DFT results

compound; space group; theory; shortest Cu–Cu bond length [angstrom]; nearest-neighbour bond length d(Ba–Cu) [angstrom]; nearest-neighbour bond length d(Ba–Sr) [angstrom]
Ba3SrCu; P21/m; DFT (r2SCAN); 2.58; 3.10; 4.14